GGA-PBEsol run on Ga4Al4N7P in Cm, -2.4% biaxial strain in the (010) plane finished: longest distance from Ga to its first shell of neighbours = 2.166 Å, strain normal to the (010) plane = 1.750 %